Calculated properties

## β-GeS2, holes
r²SCAN+SOC results
thermopower at 300 K for a doping level of 1e+18 cm⁻³: 658 μV K⁻¹
thermopower at 300 K for a doping level of 1e+19 cm⁻³: 460 μV K⁻¹
thermopower at 300 K for a doping level of 1e+20 cm⁻³: 263 μV K⁻¹
thermopower at 300 K for a doping level of 1e+21 cm⁻³: 78 μV K⁻¹